Calculated properties

compound	space group	theory	shear modulus [GPa]	Young's modulus [GPa]	Poisson ratio	density [g/cm³]	hydrostatic bulk modulus [GPa]	universal anisotropy index
C₇H₂BrF₄NO	P-1	r2SCAN+rVV10	7.7	20.0	0.30	2.44	14.6	7.3
SrRh₂B₂	I4/mmm	r2SCAN meta-GGA	65.2	161	0.23	6.53	90.0	2.1